Calculated properties

iron nickel gallium antimonide FeNi12Ga2Sb [I4/mmm]; DFT-r2SCAN; magnetic moment: 7.78 μB/formula unit
Nb2CS2 [P3m1]; HSE06+D3; magnetic moment: 0.00 μB/formula unit
Co3Fe intermetallic [Pm-3m]; revPBE; magnetic moment: 7.53 μB/formula unit
lead lutetium copper sulfide PbLuCuS3 [Cmcm]; r²SCAN+rVV10; magnetic moment: 0.00 μB/formula unit
strontium indium arsenide Sr3In2As4 [C2/c]; r²SCAN+rVV10; magnetic moment: 0.00 μB/formula unit
Cr2MoMn [R-3m]; AM05 (remark: doubtful); magnetic moment: 0.27 μB/formula unit
hafnium zirconium osmium antimonide HfZrOs2Sb2 [P-4m2]; DFT-r2SCAN; magnetic moment: 0.00 μB/formula unit
silver gallium aluminum fluoride Ag10GaAl5F28 [P-1]; r²SCAN+rVV10; magnetic moment: 0.00 μB/formula unit
PdPt2Sb2 [R-3m]; DFT-r2SCAN; magnetic moment: 0.00 μB/formula unit
WCo6 intermetallic [I4/mmm]; DFT-PBEsol (remark: another spin order may be lower); magnetic moment: 8.64 μB/formula unit
MnAgGa2 intermetallic [P4/mmm]; DFT-r2SCAN; magnetic moment: 0.00 μB/formula unit
CrGa2 intermetallic [P4/mmm]; DFT-r2SCAN; magnetic moment: 0.00 μB/formula unit
orthorhombic Ag8GeS6; DFT-r2SCAN; magnetic moment: 0.00 μB/formula unit
hafnium niobium germanide Hf3Nb2Ge3 [P63/mcm]; DFT-r2SCAN; magnetic moment: 0.00 μB/formula unit
sodium copper indium iodide NaCu2InI6 [Cm]; r²SCAN+rVV10; magnetic moment: 0.00 μB/formula unit
ZrPdZn intermetallic [P63/mmc]; DFT-r2SCAN; magnetic moment: 0.00 μB/formula unit
magnesium cobalt sulfide MgCo2S4 [Fd-3m]; DFT-r2SCAN; magnetic moment: 0.00 μB/formula unit
ZrGeTe3 [R-3]; r²SCAN+rVV10; magnetic moment: 0.00 μB/formula unit
Mg15SnB144N16 [R3m]; DFT-r2SCAN; magnetic moment: 0.00 μB/formula unit
Li2IrAu [Imm2]; DFT-r2SCAN; magnetic moment: 0.43 μB/formula unit
lead gadolinium selenide PbGd4Se3 [I4/mmm]; DFT-r2SCAN; magnetic moment: 0.00 μB/formula unit
WCoNi2Al4 intermetallic [P4/mmm]; DFT-r2SCAN (remark: another spin order may be lower); magnetic moment: 1.68 μB/formula unit
tantalum silicide Ta3Si [P42/n]; DFT-r2SCAN; magnetic moment: 0.00 μB/formula unit
La3GeN [Cmcm]; r²SCAN+rVV10; magnetic moment: 0.00 μB/formula unit
CuCo2IrTe6 [P-31m]; DFT-r2SCAN; magnetic moment: 0.00 μB/formula unit
nickel gallium antimonide Ni4Ga3Sb [Im-3m]; r²SCAN+rVV10; magnetic moment: 0.00 μB/formula unit
Pb4Sn2NbAsO13 [C2]; r²SCANh; magnetic moment: 0.00 μB/formula unit
potassium nickel indium fluoride KNiInF6 [P312]; r²SCAN+U (remark: the magnetic order is undecided); magnetic moment: 2.00 μB/formula unit
Nb6Co7 μ phase; DFT-HSE06 (remark: other calculations of this phase find no net moment); magnetic moment: 12.85 μB/formula unit
sodium manganese chloride NaMn2Cl6 [C2/m]; r²SCAN+U; magnetic moment: 9.0 μB/formula unit
CuAl3P2Se2 [P-4m2]; DFT-r2SCAN; magnetic moment: 0.00 μB/formula unit
Fe2Co3Ni2 intermetallic [I4mm]; DFT-PBE (remark: another spin order may be lower); magnetic moment: 11.18 μB/formula unit